When calcium magnesium lead phosphide (CaMgPb2P4) (P2221, no. 17) (superlattice, 2/2 stacking) is calculated with DFT-PBEsol, the hole mass (harmonic mean over directions) is 0.294 m_e.
When CaYIr3Rh intermetallic (R3m, no. 160) is calculated with PET-OMAD-S (machine-learned potential), the formation energy is -0.60 eV/atom.
We ran DFT-PBEsol on a (110)-oriented surface of ruthenium monoboride (I41md, no. 109) (t_film = 5.0 Å) and found that its work function is 4.75 eV.
We ran r²SCAN+U on potassium zinc manganese fluoride (K3Zn2MnF9) (P4/mmm, no. 123) and found that its hole mass (in the ab plane) is 3.6 m_e.